First-principles data

C15H14O5 (P-1) by r2SCAN+rVV10 => unit cell volume (68 atoms) 616.1 Å³
MgCo2Ga (Fm-3m, #225) by r²SCAN => unit cell volume (Z = 4) 205.8 Å³
Ni4Cd3Al (I4/mmm) by GGA-PBEsol => cell volume 220.3 Å³, number of atoms in the cell 16
Ge6SnSSe6 (R3m) by r²SCAN => volume of the conventional unit cell (hexagonal axes) 1010 Å³, number of atoms in the cell 42, volume per atom 24.06 Å³
Bi4MgS7 (Cm, #8) by r2SCAN+rVV10 => volume of the conventional unit cell (24 atoms) 589.4 Å³
AuAlBrI3 (P1, #1) by r2SCAN+D3(BJ) (remark: doubtful: this method may have relaxed the cell to another structure than the given one) => unit cell volume 229.4 Å³, number of formula units Z 1
Zr2Be3Si (P6_3/mmc, #194) by GGA-PBE => conventional cell volume 163.7 Å³, number of atoms in the cell 12, volume per atom 13.64 Å³
YAlAs2 (P4/mmm, #123) by PET-OMat-S (machine-learned potential) => unit cell volume 90.58 Å³, number of atoms in the cell 4
MnFe8 (R-3, #148) by r²SCAN => cell volume (hexagonal axes, 27 atoms) 326.7 Å³
Fr3Cs3H2Br4 (C2/m) by PET-MAD-S 1.6 (machine-learned potential) => cell volume V 1060 Å³, number of formula units Z 2
CoFe (P-3m1, #164) by GGA-PBEsol => conventional cell volume 131.3 Å³, number of atoms in the cell 12
cubic perovskite LaScO3 (Pm-3m) by GGA-PBE => cell volume (5 atoms) 67.73 Å³